First-principles data

Hf3GaO (No. 63), (130) facet / r2SCAN / workfunction: 3.96 eV
SrZnSn2 (Cmcm), (001) surface / r2SCAN / workfunction: 3.80 eV
BaPd2P4 (I4/mmm), (100) surface, 6.8 Å film / rVV10 / workfunction: 4.12 eV
SrAu2InAl (No. 129), (001) facet, terminated by a half layer of Au over 2 In / r2SCAN / workfunction: 4.49 eV
tetragonal WSi2, (001) facet / r2SCAN / workfunction: 4.60 eV; vs lab value: WSi2 (I4/mmm): work function = 4.7 eV (approximate mid-value of reported values)
PrIrIn5 (P4/mmm), (112) surface, ending in 2 In over PrIrIn / r2SCAN / workfunction: 4.15 eV
BaRh2In (No. 166), (11-20) facet, 9.2 Å thick layer / r2SCAN+SOC / workfunction: 3.31 eV
Y2FeCoGe2C (Cm), (001) surface, ending in YGe over Co / r2SCAN / workfunction: 3.14 eV
Ti4MnBi2 (I4/mcm), (110) surface / r2SCAN / workfunction: 4.78 eV
Ru2AuAl3 (No. 123), (110) facet, 8.7 Å thick layer / r2SCAN+SOC / workfunction: 4.82 eV
UOsB4 (Cmmm), (010) surface, ending in U over 2 B / r2SCAN / workfunction: 3.10 eV
Co8B (Fm-3m), (110) surface / r2SCAN / workfunction: 4.61 eV
RhNi3Se8 (No. 164), 2D sheet, 2-layer-thick film / rVV10 / workfunction: 5.41 eV
Ni8InSn2 (No. 71), (001) facet, 10.9 Å thick layer / HSE06 / workfunction: 4.58 eV
Y2Mo2Ge2C (No. 12), (100) facet, 13.7 Å thick layer / LDA / workfunction: 3.78 eV
LiNiH3 (Pm-3m), (111) surface, ending in half a plane of Ni over LiH3 / r2SCAN / workfunction: 4.02 eV
Ag4InP10 (No. 160), (0001) facet, terminated by Ag over 3 P / r2SCAN / workfunction: 5.52 eV
VSiO3 (No. 15), (001) facet, 9.9 Å thick layer / optPBE-vdW (remark: not the ground state) / workfunction: 4.29 eV
CeCu2Ge2 (No. 139), (101) facet, terminated by Ce over Cu / r2SCAN / workfunction: 2.22 eV
LaCrSb3 (Pbcm), (010) surface, ending in half a plane of La2Sb2 over 2 Cr / r2SCAN+rVV10 / workfunction: 3.90 eV
Sr3GaAlSn2 (No. 44), (101) facet, terminated by Sr over Sn, Sr, Sn, Sr and Al / r2SCAN / workfunction: 2.64 eV
SrLa2 (No. 164), (10-11) facet, 9.3 Å thick layer / HSE06 / workfunction: 2.70 eV
MgAlSi (Pnma), (101) surface, ending in MgSi over Mg / r2SCAN / workfunction: 3.72 eV
NbBe2 (No. 227), (100) facet, terminated by a half layer of Nb over 2 Be / r2SCAN / workfunction: 3.76 eV
IrCoPtAl (P4mm), (110) surface, 7.8 Å film / PBEsol / workfunction: 4.98 eV
Fe4CoGa (P4/mmm), (110) surface, 8.1 Å film / r2SCAN / workfunction: 4.79 eV
GdAu2In (Fm-3m), (110) surface, 4.9 Å film / HSE06 / workfunction: 3.76 eV
YNiSn (No. 189), (10-10) facet, 12.5 Å thick layer / r2SCAN / workfunction: 3.25 eV
SmCrB4 (No. 55), (010) facet, terminated by 2 B over Sm / r2SCAN / workfunction: 3.88 eV
CsHf3Te3 (No. 176), (12-30) facet / r2SCAN+rVV10 / workfunction: 3.41 eV
Ta2W9Mo, (10-10) film, about 8 Å thick ({211} on the underlying cubic axes), with Nb for the outermost W / PBEsol / workfunction: 3.76 eV
UPtGa5 (No. 123), (001) facet, terminated by a half layer of Pt over 2 Ga / r2SCAN / workfunction: 4.34 eV